First-principles data

barium bismuth plutonium oxide Ba3BiPu2O9 (P-3m1) by r2SCAN shifted to the HSE06 gap -> refractive index at 589 nm (across c) 2.45, refractive index at 589 nm (along c) 2.44
gamma-tristrontium tungstate by r2SCAN shifted to the HSE06 gap -> refractive index at 589 nm (along b) 2.03, refractive index at 589 nm (at 3° from a) 2.05, refractive index at 589 nm (nearly perpendicular to the ab plane) 2.05
rubidium sodium rhodium fluoride Rb3Na2RhF9 (P-3m1) by r2SCAN shifted to the HSE06 gap -> refractive index at 589 nm (across c) 1.57, refractive index at 589 nm (along c) 1.67
nickel gold fluoride NiAu2F8 (C2) by r2SCAN+U+rVV10 shifted to the HSE06 gap -> refractive index at 589 nm (perpendicular to the ab plane) 1.56, refractive index at 589 nm (along b) 1.85, refractive index at 589 nm (along a) 1.89
BiInTeS2 (P2_1/m) by r2SCAN shifted to the HSE06 gap with spin–orbit coupling -> refractive index at 589 nm (at 25° from c) 3.97, refractive index at 589 nm (at 19° from a) 4.69, refractive index at 589 nm (along b) 4.68
calcium lead bromide CaPbBr4 (P2/m) by r2SCAN+rVV10 shifted to the HSE06 gap -> refractive index at 589 nm (nearly perpendicular to the bc plane) 2.01, refractive index at 589 nm (along b) 2.09, refractive index at 589 nm (at 6° from c) 2.11
LiFeGe2O6 (C2/c) by r2SCAN+U shifted to the HSE06 gap -> refractive index at 589 nm (perpendicular to the ab plane) 1.85, refractive index at 589 nm (along b) 1.88, refractive index at 589 nm (along a) 1.93
silver scandium hafnium sulfide Ag2Sc2HfS6 (P-31m) by r2SCAN shifted to the HSE06 gap -> refractive index at 589 nm (across c) 3.22, refractive index at 589 nm (along c) 3.28